Calculations on GaMoO3 in C2/c (at 300 K) with r²SCAN+U yield a lattice thermal conductivity κL of an individual 100 nm crystallite along the a axis of 8.4 W m⁻¹ K⁻¹, a lattice contribution to the thermal conductivity along b within one grain of size 100 nm of 6.2 W m⁻¹ K⁻¹ and a lattice thermal conductivity along the c axis within a single 100 nm grain of 8.8 W m⁻¹ K⁻¹.